Simulation summary

* K3Ba3AsP2 (space group Cmcm): r²SCAN+rVV10 heat of formation -0.9 eV per atom
* NbMo2 (space group P-3m1): GGA-PBEsol cell parameter a 4.468 Å, unit-cell edge length c 2.769 Å, mass per unit volume 9.881 g/cm³, average nearest-neighbor distance 2.735 Å
* Sn3GeO4 (space group I4mm), sheet, 2 layers: rev-vdW-DF2 cleavage energy E_cl 0.4 J/m^2
* Rb8Hf4AsF21 (space group P3m1): r²SCAN, of the electrons alone RI 1.607, linear birefringence 0.258
* MnVO3 (space group P1): HSE06 heat of formation -2.3 eV per atom
* TaVN (space group P4/nmm): r²SCAN density of states within about 0.2 eV of the Fermi energy 0.424 states/eV per atom
* Ti3WAl2C2 (space group P3m1): r²SCAN (remark: without LO-TO splitting) ω_max(Γ) 681 cm^-1
* Ti8Ni9Si2 (space group P-6m2): r²SCAN mass per unit volume 6.59 g/cm³, decomposition energy (negative if stable) 27 meV atom⁻¹, E_coh 5.20 eV per atom, DOS(E_F) 0.85 per eV per atom